r2SCAN+U+rVV10 gives MnCaRb₂I₆ [R-3, no. 148] a splitting between the top valence band and the next same-spin band of 0.00 eV.

r2SCAN predicts that CuTlCl₂F [I4/mcm, no. 140] has a splitting between the top valence band and the next same-spin band of 0.46 eV.

r2SCAN gives Ti₂AmO₆ [C2/m, no. 12] a splitting between the top valence band and the next same-spin band of 0.26 eV.

r2SCAN+U gives TlFeAs₂O₈ [I-4m2, no. 119] a splitting between the top valence band and the next same-spin band of 0.03 eV.

r2SCAN+U+rVV10 gives Na4NiI6F [Cm] a splitting between the top valence band and the next same-spin band of 0.02 eV.

r2SCAN+rVV10 predicts that K4ScPu3S8 [R-3m] has a splitting between the top valence band and the next same-spin band of 0.00 eV and a depth of the opposite-spin valence-band top below the VBM of 1.80 eV.

r2SCAN+rVV10 predicts that C₂₆H₃₈CuN₄O₈ [P1, no. 1] has a splitting between the top valence band and the next same-spin band of 0.85 eV and a depth of the opposite-spin valence-band top below the VBM of 0.58 eV.

r2SCAN+rVV10 gives C₄H₈Br₂CuN₂O₄ [C2/c, no. 15] a splitting between the top valence band and the next same-spin band of 0.00 eV.

r2SCAN+U gives MoMgNa₂O₄ [P2/m, no. 10] a splitting between the top valence band and the next same-spin band of 0.90 eV.